Simulation summary

| Formula | Symmetry | Theory | Result |
|---|---|---|---|
| Zr3PtC | Imma | r²SCAN | ε″ (interband, 3 eV) 9.6; ε″ (interband, 5 eV) 11 |
| Ag4Al7Ba3 | C2/m | r²SCAN | ε″ (interband, 3 eV) 11; ε″ (interband, 5 eV) 3.7 |
| PYZr | I4/mmm | r²SCAN | ε″ (interband, 3 eV) 11; ε″ (interband, 5 eV) 9.7 |
| Mo3Nb2V3 | Immm | r²SCAN | ε″ (interband, 0.5 eV) 108; ε″ (interband, 0.75 eV) 53; ε″ (interband, 1 eV) 39; ε″ (interband, 1.25 eV) 33; ε″ (interband, 1.5 eV) 33; ε″ (interband, 2 eV) 29 |